Compound, Symmetry, Case, Method, Result
ilmenite magnesium metatitanate, -, -3% uniaxial strain along [0001], r2SCAN, strain energy per atom 7.628 meV/atom; uniaxial normal stress (compression negative) -7.620 GPa
Cu3Hf3S8, R-3m, -, r2SCAN, Fermi-level DOS projected onto Cu 3d orbitals (per eV per Cu atom) 0.48; Fermi-level DOS projected onto Hf 5d orbitals (per eV per Hf atom) 0.085; Fermi-level DOS projected onto S 3p orbitals (per eV per S atom) 0.23
Hf3ZrO8, P1, "N at the O position, site 1a at 0.81 0.75 0.74", r²SCAN with HSE06 band edges, unpaired-electron count n_unp at a net charge of +3 0.00; unpaired-electron count n_unp at a net charge of +2 1; unpaired-electron count n_unp at a net charge of +1 0.00; unpaired-electron count n_unp at a net charge of 0 1; unpaired-electron count n_unp at a net charge of -1 0.00
Ag(NH3)2F·2NH3, Pnna, -, r²SCAN+rVV10 shifted to the HSE06 gap, "E_onset (direct absorption, α = 1/μm) 4.75 eV; calculated E_onset − E_g 0.30 eV; E_onset (direct absorption, α = 10/μm) 5.31 eV; absorption coefficient at 589 nm from direct transitions 0.00 per μm; ideal solar conversion efficiency of a 0.5 micron thick PV cell without phonon-assisted absorption 0.0 %"
Dy2NpN4, Pbam, -, r2SCAN, atomic volume 13.9 A^3/atom
Zn2PdCl6, C2/c, -, r2SCAN, "E_g (r2SCAN, no SOC) 1.82 eV"
Th3PbC2, P63/mmc, -, HSE06, calculated E_g 0.00 eV
K3AsP2, C2/c, +0.8% uniaxial strain along [100], HSE06, calculated minimum vertical band gap 1.273 eV
LaAuGa6, P4/mmm, at 15 GPa, optB88-vdW, atomic volume 17.5 A^3/atom
CaAg2, Imma, -, PBEsol, shear modulus μ 18 GPa; E 49 GPa
Ruddlesden–Popper Li2SrTa2O7, Cmcm, -, r2SCAN, Li-site V_zz 0.16 ×10²¹ V/m²; EFG asymmetry (Li) 0.60; unsigned quadrupole coupling constant (QCC) of Li 0.154 MHz; maximum lithium nuclear quadrupole resonance (NQR) frequency 0.082 MHz; Sr-site V_zz -2.50 ×10²¹ V/m²; EFG asymmetry (Sr) 0.59
Rh6Sn4B, P63/mmc, -, r2SCAN, unscreened free-electron (Drude) plasma energy 2.55 eV; unscreened plasma energy (minimum over polarisation directions) 2.00 eV; lowest plasmon frequency 15.83 eV; onset of interband transitions 0.32 eV; total solar absorptance of an opaque surface 43 %; luminous transmittance of a 10 nm thick film 20 %
CoNb4S4, C2/m, -, r2SCAN, E_form -0.92 eV atom⁻¹
Ti2NbAl5, Pmmm, -, MACE-MPA-0 (machine-learned potential), lowest zone-center optical phonon frequency (negative if imaginary) 147.2 cm-1
wurtzite aluminium phosphide, P63mc, holes, r²SCAN + SOC, "(PF/τ)_max (300 K, abs(S) ≥ 100 μV/K) 8.4 ×10¹⁰ W/(m K² s)"
KNaP3, Fmmm, -, HSE06, calculated E_g (direct) 1.26 eV; calculated fundamental gap including spin–orbit effects 0.98 eV